BaSr2Lu4O9 (R3) by HSE06 -> unit-cell volume (hexagonal axes, Z = 3) 755.0 Å³, volume per atom 15.73 Å³
D024 TiPd$_{3}$ by HSE06 -> conventional cell volume (16 atoms) 234.7 Å³
C15 ZrW$_{2}$ by PBEsol -> unit cell volume (24 atoms) 435.8 Å³
manganic fluoride (Pm$\bar{3}$m) by r2SCAN -> cell volume V 55.96 Å³, number of atoms in the cell 4, volume per atom 13.99 Å³
HoLuO$_{3}$ (R32) by optB86b-vdW -> cell volume (hexagonal axes, Z = 6) 418.8 Å³, volume per atom 13.96 Å³
CdHgI$_{4}$ (P$\bar{4}$m2) by r2SCAN+rVV10 -> cell volume (6 atoms) 244.5 Å³
Mo3As5 (C2/m) by r2SCAN+rVV10 -> cell volume 573.8 Å³, number of formula units Z 4
Li$_{3}$BiBrCl$_{5}$ (P1) by PBEsol -> unit-cell volume (Z = 1) 230.7 Å³
VZn2 (I4/mmm) by r2SCAN+rVV10 -> conventional cell volume (6 atoms) 81.78 Å³, volume per atom 13.63 Å³
caesium pentafluorotellurate(IV) (Pnma) by r2SCAN+rVV10 -> unit cell volume 527.8 Å³, number of formula units Z 4, volume per atom 18.85 Å³
sodium aluminum dioxide (I$\bar{4}$2d) by rVV10 -> unit cell volume (Z = 4) 199.3 Å³
SrNbO$_{3}$ (Imma) by CHGNet 0.3.0 (machine-learned potential) -> cell volume (Z = 4) 270.6 Å³
B$_{2}$NP (P$\bar{4}$m2) by PBEsol+D4 -> unit-cell volume 67.34 Å³, number of formula units Z 2
NpP$_{2}$ (P4/nmm) by LDA -> unit-cell volume (Z = 2) 102.1 Å³
WHg2TlF6 (Immm) by PET-MAD-S 1.6 (machine-learned potential) -> unit-cell volume (20 atoms) 445.5 Å³
ScInO3 (R3c) by r2SCAN -> cell volume (hexagonal axes, 30 atoms) 366.9 Å³
Sr$_{2}$Ni$_{4}$Si$_{3}$Ge (Amm2) by r2SCAN+rVV10 -> unit cell volume 335.0 Å³, number of atoms in the cell 20
In$_{3}$Ga$_{7}$Sn$_{2}$ (P2/m) by r2SCAN -> conventional cell volume 273.7 Å³, number of formula units Z 1, volume per atom 22.81 Å³
NiAuAl$_{2}$ (R3m) by r2SCAN+rVV10 -> volume of the conventional unit cell (hexagonal axes) 175.4 Å³, number of atoms in the cell 12
Cs$_{2}$C$_{3}$HO$_{3}$N$_{3}$·2H$_{2}$O (Imm2) by r2SCAN -> unit-cell volume (36 atoms) 486.4 Å³, volume per atom 13.51 Å³
K2NiF4-type Sr$_{2}$VO$_{4}$ by HSE06 -> cell volume 185.4 Å³, number of atoms in the cell 14, volume per atom 13.24 Å³
H4MnNBr3 (P63) by PET-OMat-S (machine-learned potential) (remark: not the ground state) -> unit-cell volume (18 atoms) 337.7 Å³, volume per atom 18.76 Å³
AuVCl6 (R-3) by r2SCAN+U+rVV10 -> unit cell volume (hexagonal axes) 3692 Å³, number of formula units Z 18, volume per atom 25.64 Å³
SnSTe (P21/c) by r2SCAN+rVV10 -> conventional cell volume 397.4 Å³, number of atoms in the cell 12
Ti$_{3}$IrN (I4/mcm) by PBE -> volume of the unit cell (20 atoms) 273.2 Å³
Rh$_{2}$MnAl (Fm$\bar{3}$m) by r2SCAN -> volume of the unit cell 217.4 Å³, number of formula units Z 4
Y$_{5}$Nb$_{2}$O$_{12}$ (C2/m) by r2SCAN -> unit cell volume 509.5 Å³, number of atoms in the cell 38
Ti$_{3}$SiO$_{4}$ (Imm2) by GFN1-xTB (tight binding) -> volume of the unit cell 149.4 Å³, number of atoms in the cell 16
TlTaF$_{8}$ (P$\bar{1}$) by r2SCAN+rVV10 -> cell volume (Z = 4) 634.4 Å³
GaB$_{2}$Sb$_{3}$ (Imm2) by r2SCAN -> unit cell volume (Z = 2) 255.8 Å³
TiSOCl$_{6}$ (P$\bar{1}$) by PET-OMAD-S+D3(BJ) (machine-learned potential) -> conventional cell volume 407.3 Å³, number of formula units Z 2
InSbSe2Te (R3m) by PBE+D3(BJ) -> cell volume (hexagonal axes) 412.6 Å³, number of formula units Z 3